First-principles data

Calculations on AlO3Sc in P2_1/m, No. 11 with r²SCAN+D3(BJ) yield a lowest zone-center optical phonon frequency (negative if imaginary) of 123.8 cm-1, a mean high-frequency relative permittivity of 3.321 and a n_avg (long-wavelength limit, mean over directions) of 1.822.
With HSE, we obtain for BeTe4Zn3 in R3m, No. 160 a lowest zone-center optical phonon frequency (negative if imaginary) of 37.46 cm-1.
With MACE-MPA-0 (machine-learned potential), we obtain for Cd3S4Zn in I-42m, No. 121 a lowest zone-center optical phonon frequency (negative if imaginary) of 56.01 cm-1.
With HISS+SOC, we obtain for BaO6PbS in P312, No. 149 a lowest zone-center optical phonon frequency (negative if imaginary) of 93.01 cm-1.
Calculations on BeTe in P4_2/mnm, No. 136 with GGA-PBEsol yield a lowest zone-center optical phonon frequency (negative if imaginary) of 21.21 cm-1, an isotropic average of the lattice thermal conductivity tensor at room temperature of 26.00 W/(m K), a κ_lat ⊥ c at room temperature of 20.39 W/(m K), a κ_L,c(300 K) of 37.22 W/(m K) and an isotropic average of the lattice thermal conductivity tensor at room temperature in the absence of isotopic disorder of 31.06 W/(m K).
Calculations on KO in P63/mmc with r²SCAN yield a lowest zone-center optical phonon frequency (negative if imaginary) of 76.30 cm-1, a mean high-frequency relative permittivity of 2.499, a n_avg (long-wavelength limit, mean over directions) of 1.581 and a birefringence (n_e − n_o) of 0.068.
With r²SCAN, we obtain for Au2GaInTe4 in I-42m, No. 121 a lowest zone-center optical phonon frequency (negative if imaginary) of 11.17 cm-1.
With PET-OMat-S (machine-learned potential), we obtain for Cd2MgTe5Zn2 in R3m, No. 160 a lowest zone-center optical phonon frequency (negative if imaginary) of 22.36 cm-1.
With HSE06+D3, we obtain for F3Sb in Ama2, No. 40 a lowest zone-center optical phonon frequency (negative if imaginary) of 66.29 cm-1.
With PET-OMAD-S (machine-learned potential), we obtain for MgScNO in P4/mmm (at 7.5 GPa) a lowest zone-center optical phonon frequency (negative if imaginary) of 259.3 cm-1, an isotropic average of the lattice thermal conductivity tensor at room temperature of 32.56 W/(m K), a κ_lat ⊥ c at room temperature of 33.89 W/(m K), a κ_L,c(300 K) of 29.92 W/(m K) and an isotropic average of the lattice thermal conductivity tensor at room temperature in the absence of isotopic disorder of 34.05 W/(m K).
Calculations on Al7As2Sb5 in R3m, No. 160 (uniaxially strained by +2% along [11-20]) with HSE yield a lowest zone-center optical phonon frequency (negative if imaginary) of 33.35 cm-1.
With EAM (force field), we obtain for Zr2TiAu in P4/mmm (-1.6% biaxial strain in the (100) plane) a lowest zone-center optical phonon frequency (negative if imaginary) of 71.11 cm-1.